Calculated properties

Compound  Space group  Method  Remark  Result
fcc Ni  -  DFT-LDA  -  unit-cell volume 40.09 Å³; number of atoms in the cell 4
In2B3As4Sb  Cm  hybrid DFT (HSE06)  -  unit-cell volume (Z = 2) 388.8 Å³
PdFe  Pm-3m  DFT (PBEsol)  not the ground state  unit-cell volume 26.95 Å³; number of atoms in the cell 2
F  P21/c  DFT-LDA  -  unit-cell volume 45.61 Å³; number of atoms in the cell 4; volume per atom 11.40 Å³
monoclinic AsNO  Cc, monoclinic  DFT (PBEsol)  -  unit-cell volume (12 atoms) 180.4 Å³
orthorhombic AgNO3  P21212, orthorhombic  DFT (r2SCAN)  -  unit-cell volume 131.6 Å³; number of atoms in the cell 10
monoclinic MoNbTa4C6  Cm, monoclinic  PET-MAD-S 1.6 (machine-learned potential)  -  unit-cell volume 264.6 Å³; number of formula units Z 2
hexagonal GaMn3  -  DFT (r2SCAN)  -  unit-cell volume (Z = 2) 116.2 Å³